Computed values

compound, symmetry, system, theory, remark, result
Ag4BrCl2I, I-4, -, r²SCAN+rVV10, -, electron effective mass m* 0.27 mₑ
LiTaSe2, P-6m2, -, GGA-PBEsol, doubtful: the cell is unstable against strain in DFT, C11 164.9 GPa; C12 36.38 GPa; C13 34.59 GPa; C33 130.3 GPa; C44 -3.94 GPa
O4PoTi, Pc, -, r²SCANh, -, calculated direct gap E_g^dir 4.03 eV; ρ 7.15 g cm⁻³
CuLa3S7Si, P63, missing lanthanum atom (V_{La}), r²SCAN with HSE06 band edges, further charges may be stable, "zero-phonon transition energy for electron capture by the q = -2 defect 1.26 eV; lattice relaxation energy for electron capture by the -2 charge state 0.38 eV; ⟨ħω⟩ (e⁻ capture, initial q = -2) 22 meV; Huang–Rhys factor S (lower bound, electron capture, q = -2) 17.1; classical barrier for nonradiative electron capture in the -2 charge state 0.50 eV; luminescence band maximum for radiative capture of an electron by the defect with charge -2 0.88 eV"
Ge2Tc4Th, Cmmm, -, r²SCAN, -, mean atoms-in-molecules (AIM) charge on Th 1.81 e; mean atoms-in-molecules (AIM) charge on Tc -0.09 e; mean atoms-in-molecules (AIM) charge on Ge -0.73 e
AgZnAsO4, I-4, self-trapped hole, r²SCAN, -, E_trap 0.72 eV; energy level above the valence band maximum 1.59 eV; strain energy of the distorted lattice 0.87 eV; hopping activation energy E_a 0.36 eV
Ca2O8Sn2Ti, C2/m, at a temperature of 300 K, r²SCAN, -, frequency at which the normalised accumulated lattice thermal conductivity for 100 nm crystallites reaches 50% 81 1/cm; frequency at which the normalised accumulated lattice thermal conductivity for 100 nm crystallites reaches 90% 223 1/cm
K2NaAgCl4, Imma, -, r²SCAN+rVV10, -, energy above the convex hull 27 meV per atom; energy of cohesion 3.25 eV atom⁻¹; ρ 2.89 g cm⁻³
Mn3O6Ti, P1, -, r²SCAN+U, -, K/μ 2.17; longitudinal sound velocity 6.87 km s⁻¹; transverse acoustic velocity 3.67 km s⁻¹; average sound velocity 4.10 km s⁻¹; characteristic Debye temperature Θ 550 K; minimal lattice thermal conductivity (k_min) 1.6 W m⁻¹ K⁻¹
wolframite InO4Ta, P2/c, -, r²SCAN, -, average linear thermal expansivity at T = 300 K 4.1 ppm/K; average linear CTE (300–1000 K) 5.3 ppm/K; coefficient of thermal expansion at 300 K in the full quasiharmonic approximation 4.1 ppm/K; average Gruneisen parameter at 300 K 0.88; (∂P/∂T)_V at 300 K 2.3 MPa/K; relative volume increase due to zero-point motion 0.55 % of volume
CaPd3Sn2, C2/m, -, r²SCAN, -, calculated energy band gap 0.00 eV
FeNi2 (10-10) surface, P-62m, 5.9 Å thick, r²SCAN, -, work function φ 4.81 eV
F9O3Ti4, C2, -, HSE, -, maximum magnitude of the atomic-sphere moment μ(Ti) 0.34 μB; maximum magnitude of the atomic-sphere moment μ(O) 0.12 μB
C17H19IrOS, P-1, -, r²SCAN+rVV10, -, energy above the convex hull 151 meV per atom; energy of cohesion 4.94 eV atom⁻¹; ρ 2.12 g cm⁻³; E_form (SOC) -0.092 eV atom⁻¹
ordered Li2Se0.5S0.5, I41/amd, -, r²SCAN, -, m_e* (∥ ab) 0.38 mₑ; electron effective mass along [001] 0.41 mₑ
BiF7Si, P21, -, r²SCAN, signs depend on the cell's orientation, electro-optical coefficient r22 -1.93 pm/V; electro-optical coefficient r12 -1.61 pm/V; electro-optical coefficient r61 -1.02 pm/V; electro-optical coefficient r43 -1.01 pm/V; electro-optical coefficient r32 -0.52 pm/V; electro-optical coefficient r63 -0.31 pm/V
BiCuO8P2, P21/m, -, r²SCAN, -, calculated direct gap E_g^dir 0.09 eV; calculated E_g^SOC 0.08 eV
C14H30CoN2O16, P-1, -, r²SCAN+U+rVV10, -, pressure derivative of the band gap -163 meV/GPa; calculated band-gap deformation potential dE_g/d ln V 4.65 eV; calculated a_V (lowest direct gap) 4.62 eV; bulk modulus 28.5 GPa
CuMgP2O7, P-1, -, r²SCAN, -, conduction-band density-of-states effective mass 15 mₑ; conduction band effective density of states N_c at 300 K 1.4e+21 per cm³; E(next same-spin CB) − E(lowest CB) 0.02 eV; hole mass 8.3 mₑ; DOS effective mass m*_DOS (holes) 7.5 mₑ; valence band effective density of states N_v at 300 K 5.1e+20 per cm³
As4CdGa4Se, R3m, -, HSE, -, calculated energy band gap 1.12 eV
Ge2O6Si, P42/mnm, -, AFQMC on the volume (with the RPA's size correction), -, equilibrium volume V_0 from auxiliary-field QMC 8.79 Å3/atom; AFQMC volume correction 0.1 %; bulk modulus K calculated with AFQMC 259 GPa
Al6Ca4O13, I-43m, calcium interstitial (Ca_{i}), r²SCAN with HSE06 band edges, further charges may be stable, unpaired-spin count for q = +2 0.00; unpaired-spin count for q = +1 1
RaSnS3, Pnma, -, r²SCAN+rVV10, -, Sn–S nearest-neighbor distance 2.45 Å; Ra–S nearest-neighbor distance 3.24 Å
S9SeSn4Ti, Cm, "two-dimensional (2D) nanosheet, 1-layer", EV93, -, calculated minimum direct band gap 0.863 eV